First-principles data

When orthorhombic Zr₂NbCo₂ (space group Immm) is calculated with HSE06, the Θ_D (elastic) is 318.1 K.